Computed values

Formula & Space group & Method & Formation energy per atom [eV/atom] \\
\hline
trigonal tantalum ruthenium nitride (TaRuN$_2$) & P321 & DFT-PBEsol & -0.38 \\
Pd4Sb & Cmmm & DFT (r2SCAN) & -0.29 \\